According to DFT (r2SCAN), MoAlB MAB phase has a unit-cell volume (12 atoms) of 138.7 Å³ and a volume per atom of 11.56 Å³.

At the rev-vdW-DF2 level, K$_{2}$PdBr$_{4}$ (P4/mmm, no. 123) shows a volume of the conventional unit cell (7 atoms) of 233.6 Å³ and a volume per atom of 33.37 Å³.

At the PBEsol+D3(BJ) level, Ga$_{4}$TeS$_{3}$ (P3m1, no. 156) shows a cell volume (8 atoms) of 179.3 Å³.

At the DFT (PBE) level, Pd$_{2}$GeSi (P2$_{1}$, no. 4) shows a conventional cell volume (8 atoms) of 125.9 Å³.

At the hybrid DFT (HSE06) level, In$_{5}$Ta$_{5}$O$_{4}$(CN$_{2}$)F$_{20}$ (Cm, no. 8) shows a unit cell volume (Z = 2) of 1573 Å³.

According to PET-OMAD-S (machine-learned potential), Al4NP2As (Pmm2) has a conventional cell volume of 142.8 Å³ and a number of atoms in the cell of 8.

According to DFT (r2SCAN), Zr$_{2}$NiZn (P4/mmm, no. 123) has a volume of the conventional unit cell of 69.15 Å³ and a number of formula units Z of 1.

According to PET-MAD-S 1.6 (machine-learned potential), tetragonal ZrO$_{2}$ has a volume of the unit cell of 67.82 Å³ and a number of atoms in the cell of 6.

According to DFT (r2SCAN), FeNi$_{15}$Ge$_{4}$ (P4/mmm, no. 123) has a unit cell volume of 220.0 Å³ and a number of formula units Z of 1.

At the DFT (PBEsol) level, Rh$_{2}$Si (Fm$\bar{3}$m, no. 225) shows a conventional cell volume of 171.1 Å³, a number of formula units Z of 4 and a volume per atom of 14.26 Å³.

According to MACE-MPA-0+D3(BJ) (machine-learned potential), AlB3N3P (Cm) has a volume of the conventional unit cell of 177.0 Å³, a number of formula units Z of 2 and a volume per atom of 11.06 Å³.

At the r²SCAN+rVV10 level, RbGe$_{3}$AsS$_{5}$ (Cc, no. 9) shows a unit cell volume of 992.4 Å³ and a number of formula units Z of 4.

According to DFT-LDA, CsAcSe2 (P63/mmc) has a unit cell volume (8 atoms) of 287.8 Å³.

At the DFT (PBEsol) level, YIn$_{2}$Ga$_{2}$N$_{5}$ (Immm, no. 71) shows a cell volume of 234.0 Å³ and a number of atoms in the cell of 20.

At the hybrid DFT (HSE06) level, theta-Fe$_{4}$Al$_{13}$ (C2/m, no. 12) shows a cell volume of 1513 Å³ and a number of atoms in the cell of 102.

At the DFT (PBEsol) level, Sr$_{2}$TiSnO$_{6}$ (Fm$\bar{3}$m, no. 225) shows a cell volume V (40 atoms) of 503.2 Å³.